Calculated properties

With r2SCAN+rVV10, we obtain for Ag3AuTe2 in Ibam a PDOS(EF) of silver 4d orbitals per eV per atom of Ag of 0.033, a PDOS(EF) of gold 5d orbitals per eV per atom of Au of 0.025, a PDOS(EF) of tellurium 5s orbitals per eV per atom of Te of 0.002 and a PDOS(EF) of tellurium 5p orbitals per eV per atom of Te of 0.19. Calculations on Ac4Se3STe2 in Cm (uniaxially strained by -0.5% along [010]) with PET-MAD-S 1.6 (machine-learned potential) yield a ΔE vs. the undeformed cell of 0.010 meV per atom and a tension-positive uniaxial stress of -0.054 GPa. With LDA, we obtain for tungsten tetrabromide oxide in I4 ((001) plane strained biaxially by -2.25%) (remark: doubtful) a CBM effective mass of 0.63 m_0. With r2SCAN, we obtain for TaPt2Cu in P4/mmm a calculated VBM–CBM gap of 0.00 eV. Calculations on TaVSe5 in P-1 with r2SCAN yield a density of states N(E) averaged over approximately EF ± 0.4 eV of 0.523 states/eV per atom. With MACE-MPA-0+D3(BJ) (machine-learned potential), we obtain for Y2O2BrI in P4mm (+6.75% shear strain between [110] and [001]) (remark: doubtful: it relaxed to a cell whose proportions differ from the given one's by over 8%) a ΔE vs. the undeformed cell of 9.604 meV per atom and a τ_shear of 2.213 GPa. Calculations on MgCdTe2 in P4/mmm (1 + 1 superlattice) with TPSS yield a density of states N(E) averaged over approximately EF ± 0.4 eV of 0.319 states/eV per atom. Calculations on Na3Ce2MnSe6 in C2/m with r2SCAN+rVV10 yield an occupied Se 4p band center relative to the Fermi level of -2.27 eV. Calculations on Nb2FeB2 (201) in P4/mbm with r2SCAN yield an E_vac − EF of 4.37 eV. With r2SCAN+rVV10 with HSE06 band edges, we obtain for interstitial Sb in BiSb3Te6 in Cm (in the growth that favours it most) (remark: further charges may be stable) a defect formation energy of the +3 charge state for EF at the valence band edge of 1.06 eV, a defect formation energy of the 0 charge state for EF at the valence band edge of 2.42 eV and a defect formation energy of the -1 charge state for EF at the valence band edge of 3.12 eV. With r2SCAN, we obtain for Mg5Zr7 in Cm a C11 of 109 GPa, a C12 of 51.6 GPa, a C13 of 32.3 GPa, a C22 of 121 GPa, a C23 of 28.1 GPa and a C33 of 143 GPa. Calculations on MgLaCuP2 in P3m1 with PBEsol (remark: without LO-TO splitting) yield a highest-frequency Γ mode without LO–TO splitting of 376 cm-1.